r2SCAN+U predicts that K1 Mn1 O4 Sr1 (P212121, orthorhombic) has an electron mass (along a) of 1.8 m_e, an electron mass (along c) of 7.4 m_e and an electron mass (along b) of 15 m_e.
OFR2 predicts that Cu1 Pt2 Ta1 (Pmmm, orthorhombic) has a volume of 14.7 Å³ per atom.
r²SCAN predicts that Au1 Hf4 Pd15 (P4/mmm, tetragonal) has a resistivity times mean free path along worst axis of 62.3 ×10⁻¹⁶ Ω m².
r2SCAN+rVV10 predicts that Cr1 Mo2 Te6 (C2/m, monoclinic) has a sizes of spin moments (with spin-orbit coupling, Cr) of 2.95 μB.
r²SCAN gives B4 Cr1 Zr1 (Cmmm, orthorhombic) a resistivity times mean free path along worst axis of 29.0 ×10⁻¹⁶ Ω m².
r²SCAN predicts that Hf3 Sb1 (I-4, tetragonal) has a mean Bader charge (Hf) of 0.64 e and a mean Bader charge (Sb) of -1.91 e.
HSEsol gives the Ca1 Cd1 Pd1 (0 0 1) surface (Pnma, orthorhombic) (8.4 Å thick film) (remark: doubtful) a density of states within about 0.2 eV of the Fermi level of 0.440 states/eV per atom.
r²SCAN predicts that F6 La1 Rh1 (Fm-3m, cubic) (remark: has imaginary modes; without LO-TO splitting) has a highest zone-center phonon of 627 cm⁻¹.
r²SCAN gives Ge1 P1 Pd5 (P4/mmm, tetragonal) a formation energy of -0.46 eV per atom.
r²SCAN gives BaCO3 (Pmmn) an electron mass (along b) of 1.8 m_e, an electron mass (along c) of 2.0 m_e and an electron mass (along a) of 2.2 m_e.
r²SCAN predicts that In3 Ti3 Zr2 (Immm, orthorhombic) has a resistivity times mean free path along worst axis of 37.4 ×10⁻¹⁶ Ω m².
r2SCAN shifted to the HSE06 gap gives F5 Hg2 Rb1 (Cmcm, orthorhombic) a refractive index at 589 nm (along a) of 1.60, a refractive index at 589 nm (along b) of 1.63 and a refractive index at 589 nm (along c) of 1.65.
r2SCANh predicts that Bi3Ge5BTeO18 (P1) has a calculated band gap of 4.24 eV.
r²SCAN gives henmilite (Ca2Cu[B(OH)4]2(OH)4) a gap slope with pressure of -5.9 meV/GPa, a calculated gap slope with log volume of 0.25 eV, a calculated least direct gap slope with log volume of 0.15 eV and a hydrostatic bulk modulus of 42.1 GPa.
r2SCAN+U and HSE06 gives Co1 K2 O6 Se2 (C2/m, monoclinic) a strongest infrared line of 718 cm-1, a strongest infrared line's intensity of 1379 km/mol, a total infrared intensity of 4570 km/mol and a highest polar longitudinal frequency of 825 cm-1.
r²SCAN predicts that La2 Ni1 Pt3 Si4 (P-4m2, tetragonal) has an electron phonon coupling lambda of 0.90, a three lowest branches share of lambda of 44 %, a superconducting temperature of 5.4 K, a superconducting temperature anisotropic of 6.2 K, a superconducting temperature by McMillan's formula of 5.9 K and a superconducting temperature by Allen and Dynes formula of 6.3 K.
r2SCAN+rVV10 with HSE06 band edges gives C on Sb's site in CdAlSbTe (R3m) (in the growth that favours it most) a formation energy with Fermi level at valence band top (charge 0) of 3.17 eV and a formation energy with Fermi level at valence band top (charge -1) of 3.21 eV.
r2SCAN+SOC predicts that holes in HfSn(PO4)2 (C2/m) has a Seebeck coefficient at 900 K (doping 1e+18 per cm³) of 763 μV/K, a Seebeck coefficient at 900 K (doping 1e+19 per cm³) of 565 μV/K, a Seebeck coefficient at 900 K (doping 1e+20 per cm³) of 367 μV/K and a Seebeck coefficient at 900 K (doping 1e+21 per cm³) of 171 μV/K.
r²SCAN predicts that Ag2 Cl6 Cu1 Li1 (P1, triclinic) has a site moments (Cu) of -0.54 μB.
r²SCAN predicts that NaHoCr2O8 (I-4m2) (remark: 4f levels left out) has an energy above hull of 0.0 meV/atom and a density of 4.47 g/cm³.
r2SCAN+SOC predicts that n-type carriers in Al1 Cu2 In1 S4 (I-42m, tetragonal) (remark: The undoped crystal's own electrons and holes change the coefficient by 10 μV/K or more up to 10¹⁸ per cm³ at 900 K, and the second set's often at heavier doping and lower temperature too. Those values hang on the gap, and on giving electrons and holes the same relaxation time. r2SCAN usually makes a gap too narrow. HSE06 gives these bands a gap of 1.75 eV) has a highest power factor over relaxation time (300 K) of 1.8 ×10¹⁰ W/(m K² s), a highest power factor over relaxation time (600 K) of 6.4 ×10¹⁰ W/(m K² s) and a highest power factor over relaxation time (900 K) of 16 ×10¹⁰ W/(m K² s).
r2SCAN+U gives orthorhombic gadolinium chromite (remark: without LO-TO splitting) a highest zone-center phonon of 706 cm⁻¹.
DFT-LDA predicts that Ag15 Bi1 In4 (P4/mmm, tetragonal) (remark: doubtful) has a density of states within about 0.4 eV of the Fermi level of 0.318 states/eV per atom.
r²SCAN gives K1 O12 P4 Pr1 (P21, monoclinic) (remark: 4f levels left out) a gap slope with pressure of 70.5 meV/GPa, a calculated gap slope with log volume of -3.24 eV, a calculated least direct gap slope with log volume of -3.01 eV and a hydrostatic bulk modulus of 46.0 GPa.